Simulation summary

| compound | space group | functional | result |
|---|---|---|---|
| Mg3Rh4Sn | P4/mmm | r²SCAN | unit cell volume (Z = 1) 120.8 Å³; volume per atom 15.10 Å³ |
| HfZr4SnSb3 | C2/m | r²SCAN | unit cell volume 796.7 Å³; number of formula units Z 4 |
| Sn2Si3C4Ge | I-4m2, no. 119 | MACE-MPA-0 (machine-learned potential) | unit cell volume (20 atoms) 295.2 Å³ |
| 19H-carborundum | - | Tersoff (force field) | unit cell volume 372.3 Å³; number of atoms in the cell 38 |
| RhTeI | P63mc, no. 186 | r²SCAN+rVV10 | unit cell volume 166.5 Å³; number of atoms in the cell 6; volume per atom 27.75 Å³ |
| K4FeP2S8 | P-1, no. 2 | r²SCAN+rVV10 | unit cell volume (15 atoms) 379.8 Å³ |
| CoNi2Ga | P4/mmm | r²SCAN+rVV10 | unit cell volume (Z = 1) 44.83 Å³; volume per atom 11.21 Å³ |
| lead titanium oxide | Amm2, no. 38 | BLYP | unit cell volume (Z = 2) 138.2 Å³ |
| chromium ferrite | Imma, no. 74 | r²SCAN | unit cell volume (28 atoms) 291.8 Å³ |
| rocksalt tantalum(III) nitride | - | r²SCAN | unit cell volume 85.43 Å³; number of formula units Z 4; volume per atom 10.68 Å³ |
| Ca2ZnSn | Fm-3m, no. 225 | WC | unit cell volume 407.4 Å³; number of atoms in the cell 16 |
| TaVCSi | P-3m1, no. 164 | rVV10 | unit cell volume (8 atoms) 103.0 Å³ |
| Cs2AgMnF6 | P42/mnm, no. 136 | r²SCAN | unit cell volume (20 atoms) 347.6 Å³ |
| Ca2TiO4 | Pbam | SevenNet-0 (machine-learned potential) | unit cell volume 174.5 Å³; number of formula units Z 2; volume per atom 12.47 Å³ |
| ordered W0.75Mo0.25 | R-3m, no. 166 | MACE-MPA-0 (machine-learned potential) | unit cell volume (hexagonal axes) 191.1 Å³; number of atoms in the cell 12 |
| Zr2O3S | P4/nmm, no. 129 | r²SCAN+rVV10 | unit cell volume (12 atoms) 147.6 Å³ |